Q: What does r²SCAN+U give for Sr3CoPtO6 [C2/c]?
A: The gap slope with pressure is 5.7 meV/GPa, the theoretical gap slope with log volume is -0.69 eV, the theoretical least direct gap slope with log volume is -1.65 eV, the log moment slope with log volume is 0.00 and the hydrostatic bulk modulus is 121 GPa.

Task: estimate the DFT-r2SCAN result for Y3Sc3CuTe2 [P-62m].
Answer: electrons per atom (filled shells, Te 5s) 1.6, band centre from the Fermi level (filled shells, Te 5s) -12.69 eV, electrons per atom (filled shells, Te 5p) 4.5 and band centre from the Fermi level (filled shells, Te 5p) -4.51 eV

Q: What does DFT-r2SCAN give for ScTiCu4Al2 [P4/mmm]?
A: The absorption of a small sphere in water (400 to 700 nm) is 16 μm²/μm³ and the absorption of a small sphere in water (700 to 1350 nm) is 6.5 μm²/μm³.

Q: What does DFT-r2SCAN give for Cu5P [Cmmm]?
A: The reflectance (450 nm) is 49 %, the reflectance (550 nm) is 49 %, the reflectance (633 nm) is 59 % and the reflectance (650 nm) is 61 %.